{"formula": "rhombohedral Hg4 Se3 Te1", "sg": "R-3m", "xc": "HISS", "volume of the unit cell (hexagonal axes) [Å³]": 584.0, "number of formula units Z": 3}
{"formula": "orthorhombic Mg1 Mo2 O5", "sg": "Cmcm", "xc": "r2SCAN+U", "volume of the unit cell [Å³]": 402.6, "number of atoms in the cell": 32}
{"formula": "orthorhombic Hf1 Pd1", "sg": "Cmcm", "xc": "r2SCAN", "volume of the unit cell (Z = 4) [Å³]": 147.0}
{"formula": "hexagonal Al6 Co1 Ni1", "sg": "P-6m2", "xc": "EAM (force field)", "volume of the unit cell (Z = 1) [Å³]": 131.5}
{"formula": "orthorhombic O4 Sc4 Se1 Te1", "sg": "Cmmm", "xc": "SevenNet-l3i5 (machine-learned potential)", "volume of the unit cell [Å³]": 323.3, "number of atoms in the cell": 20}
{"formula": "CuInAg", "sg": "P21/m", "xc": "r2SCAN+SOC", "volume of the unit cell [Å³]": 101.2, "number of atoms in the cell": 6}
{"formula": "triclinic Hf14 O32 Pd1 Zr1", "sg": "P1", "xc": "r2SCAN", "volume of the unit cell [Å³]": 553.4, "number of formula units Z": 1, "volume per atom [Å³]": 11.53}
{"formula": "cubic Ga1 Ni1 Sc2", "sg": "Fm-3m", "xc": "r2SCAN", "volume of the unit cell [Å³]": 275.7, "number of formula units Z": 4}
{"formula": "orthorhombic Na3 S2 Sb1 Se2", "sg": "Fmm2", "xc": "PBE", "volume of the unit cell [Å³]": 827.8, "number of formula units Z": 4, "volume per atom [Å³]": 25.87}
{"formula": "Cd2GeSe4", "sg": "Aem2", "xc": "PET-OMAD-S (machine-learned potential)", "volume of the unit cell (Z = 4) [Å³]": 727.9}
{"formula": "monoclinic O7 Ti2 Tl2", "sg": "C2/m", "xc": "SCAN+rVV10", "volume of the unit cell [Å³]": 318.4, "number of formula units Z": 2}
{"formula": "orthorhombic Al1 Ru2 Sc8", "sg": "Imm2", "xc": "r2SCAN", "volume of the unit cell (Z = 2) [Å³]": 459.4, "volume per atom [Å³]": 20.88}